tetragonal KFeP (space group P4/nmm) / r2SCAN+rVV10 / PDOS(EF) of iron 3d orbitals per eV per atom of Fe 1.10 / PDOS(EF) of phosphorus 3p orbitals per eV per atom of P 0.11
cubic SrLaPd4 (space group F-43m) / r2SCAN / PDOS(EF) of strontium 4d orbitals per eV per atom of Sr 0.34 / PDOS(EF) of lanthanum 5d orbitals per eV per atom of La 0.88 / PDOS(EF) of lanthanum 4f orbitals per eV per atom of La 0.061 / PDOS(EF) of palladium 4d orbitals per eV per atom of Pd 0.31
Sr3Mg3Zn8 (space group Immm) / r2SCAN / PDOS(EF) of strontium 4d orbitals per eV per atom of Sr 0.79 / PDOS(EF) of zinc 3d orbitals per eV per atom of Zn 0.005
monoclinic Ti2FeGe2 (space group C2/m) / r2SCAN / PDOS(EF) of titanium 3d orbitals per eV per atom of Ti 0.75 / PDOS(EF) of iron 3d orbitals per eV per atom of Fe 0.65 / PDOS(EF) of germanium 4s orbitals per eV per atom of Ge 0.006 / PDOS(EF) of germanium 4p orbitals per eV per atom of Ge 0.086
MoNi14Ga (space group P4/mmm) / r2SCAN / PDOS(EF) of molybdenum 4d orbitals per eV per atom of Mo 0.86 / PDOS(EF) of nickel 3d orbitals per eV per atom of Ni 1.06 / PDOS(EF) of gallium 4s orbitals per eV per atom of Ga 0.022 / PDOS(EF) of gallium 4p orbitals per eV per atom of Ga 0.26
hexagonal Y2Ni6Ge3 (space group P-62m) / r2SCAN / PDOS(EF) of yttrium 4d orbitals per eV per atom of Y 0.46 / PDOS(EF) of nickel 3d orbitals per eV per atom of Ni 0.66 / PDOS(EF) of germanium 4s orbitals per eV per atom of Ge 0.030 / PDOS(EF) of germanium 4p orbitals per eV per atom of Ge 0.34
ZrCu3Zn9 (space group C2/m) / r2SCAN / PDOS(EF) of zirconium 4d orbitals per eV per atom of Zr 1.18 / PDOS(EF) of copper 3d orbitals per eV per atom of Cu 0.086 / PDOS(EF) of zinc 3d orbitals per eV per atom of Zn 0.008
monoclinic NbMn2Pd8 (space group C2/m) / r2SCAN / PDOS(EF) of niobium 4d orbitals per eV per atom of Nb 1.20 / PDOS(EF) of manganese 3d orbitals per eV per atom of Mn 0.24 / PDOS(EF) of palladium 4d orbitals per eV per atom of Pd 0.27
tetragonal YPt3Sn (space group I4mm) / r2SCAN / PDOS(EF) of yttrium 4d orbitals per eV per atom of Y 0.47 / PDOS(EF) of platinum 5d orbitals per eV per atom of Pt 0.30 / PDOS(EF) of tin 5s orbitals per eV per atom of Sn 0.058 / PDOS(EF) of tin 5p orbitals per eV per atom of Sn 0.46
orthorhombic V3W3B8 (space group Pmm2) / r2SCAN / PDOS(EF) of vanadium 3d orbitals per eV per atom of V 0.83 / PDOS(EF) of tungsten 5d orbitals per eV per atom of W 0.46 / PDOS(EF) of boron 2p orbitals per eV per atom of B 0.067
orthorhombic Hf3Nb2B6 (space group Cmmm) / r2SCAN / PDOS(EF) of hafnium 5d orbitals per eV per atom of Hf 0.39 / PDOS(EF) of niobium 4d orbitals per eV per atom of Nb 0.69 / PDOS(EF) of boron 2p orbitals per eV per atom of B 0.065
monoclinic Ca6AuIn3 (space group P21/m) / r2SCAN / PDOS(EF) of calcium 3d orbitals per eV per atom of Ca 0.32 / PDOS(EF) of gold 5d orbitals per eV per atom of Au 0.047 / PDOS(EF) of indium 5s orbitals per eV per atom of In 0.020 / PDOS(EF) of indium 5p orbitals per eV per atom of In 0.24
orthorhombic SrMg2In (space group Cmcm) / r2SCAN / PDOS(EF) of strontium 4d orbitals per eV per atom of Sr 0.81 / PDOS(EF) of indium 5s orbitals per eV per atom of In 0.020 / PDOS(EF) of indium 5p orbitals per eV per atom of In 0.85
cubic YbNi4Tl (space group F-43m) / r2SCAN / PDOS(EF) of ytterbium 5d orbitals per eV per atom of Yb 0.14 / PDOS(EF) of ytterbium 4f orbitals per eV per atom of Yb 1.55 / PDOS(EF) of nickel 3d orbitals per eV per atom of Ni 0.65 / PDOS(EF) of thallium 6s orbitals per eV per atom of Tl 0.047 / PDOS(EF) of thallium 6p orbitals per eV per atom of Tl 0.18
monoclinic Pd4AgSe (space group P21/m) / r2SCAN / PDOS(EF) of palladium 4d orbitals per eV per atom of Pd 0.70 / PDOS(EF) of silver 4d orbitals per eV per atom of Ag 0.10 / PDOS(EF) of selenium 4p orbitals per eV per atom of Se 0.85
orthorhombic LaAu10Bi (space group Pmmm) / r2SCAN / PDOS(EF) of lanthanum 5d orbitals per eV per atom of La 0.61 / PDOS(EF) of lanthanum 4f orbitals per eV per atom of La 0.14 / PDOS(EF) of gold 5d orbitals per eV per atom of Au 0.087 / PDOS(EF) of bismuth 6s orbitals per eV per atom of Bi 0.008 / PDOS(EF) of bismuth 6p orbitals per eV per atom of Bi 1.07
monoclinic La3Au4Al7 (space group C2/m) / r2SCAN / PDOS(EF) of lanthanum 5d orbitals per eV per atom of La 0.66 / PDOS(EF) of lanthanum 4f orbitals per eV per atom of La 0.071 / PDOS(EF) of gold 5d orbitals per eV per atom of Au 0.075 / PDOS(EF) of aluminum 3p orbitals per eV per atom of Al 0.29
tetragonal La2InGe2 (space group P4/mbm) / r2SCAN / PDOS(EF) of lanthanum 5d orbitals per eV per atom of La 0.61 / PDOS(EF) of lanthanum 4f orbitals per eV per atom of La 0.077 / PDOS(EF) of indium 5s orbitals per eV per atom of In 0.19 / PDOS(EF) of indium 5p orbitals per eV per atom of In 0.24 / PDOS(EF) of germanium 4s orbitals per eV per atom of Ge 0.040 / PDOS(EF) of germanium 4p orbitals per eV per atom of Ge 0.20
tetragonal Y4Ge2N (space group I4/mmm) / r2SCAN / PDOS(EF) of yttrium 4d orbitals per eV per atom of Y 1.10 / PDOS(EF) of germanium 4s orbitals per eV per atom of Ge 0.008 / PDOS(EF) of germanium 4p orbitals per eV per atom of Ge 0.10 / PDOS(EF) of nitrogen 2p orbitals per eV per atom of N 0.077
tetragonal Y4Bi2Sb (space group I-42d) / r2SCAN+rVV10 / PDOS(EF) of yttrium 4d orbitals per eV per atom of Y 0.63 / PDOS(EF) of bismuth 6s orbitals per eV per atom of Bi 0.005 / PDOS(EF) of bismuth 6p orbitals per eV per atom of Bi 0.057 / PDOS(EF) of antimony 5s orbitals per eV per atom of Sb 0.005 / PDOS(EF) of antimony 5p orbitals per eV per atom of Sb 0.054
orthorhombic AgSnGeS4 (space group Imma) / r2SCAN / PDOS(EF) of silver 4d orbitals per eV per atom of Ag 0.10 / PDOS(EF) of tin 5s orbitals per eV per atom of Sn 0.045 / PDOS(EF) of tin 5p orbitals per eV per atom of Sn 0.033 / PDOS(EF) of germanium 4s orbitals per eV per atom of Ge 0.79 / PDOS(EF) of germanium 4p orbitals per eV per atom of Ge 0.025 / PDOS(EF) of sulfur 3p orbitals per eV per atom of S 0.42
monoclinic TiNb2Te2Se4 (space group Cm) / r2SCAN+rVV10 / PDOS(EF) of titanium 3d orbitals per eV per atom of Ti 0.50 / PDOS(EF) of niobium 4d orbitals per eV per atom of Nb 0.99 / PDOS(EF) of tellurium 5s orbitals per eV per atom of Te 0.001 / PDOS(EF) of tellurium 5p orbitals per eV per atom of Te 0.15 / PDOS(EF) of selenium 4p orbitals per eV per atom of Se 0.11
monoclinic Cu2Au8Sn (space group C2/m) / r2SCAN / PDOS(EF) of copper 3d orbitals per eV per atom of Cu 0.10 / PDOS(EF) of gold 5d orbitals per eV per atom of Au 0.073 / PDOS(EF) of tin 5s orbitals per eV per atom of Sn 0.099 / PDOS(EF) of tin 5p orbitals per eV per atom of Sn 0.45
monoclinic Pt2Cu3Ga (space group C2/c) / r2SCAN / PDOS(EF) of platinum 5d orbitals per eV per atom of Pt 0.24 / PDOS(EF) of copper 3d orbitals per eV per atom of Cu 0.11 / PDOS(EF) of gallium 4s orbitals per eV per atom of Ga 0.096 / PDOS(EF) of gallium 4p orbitals per eV per atom of Ga 0.30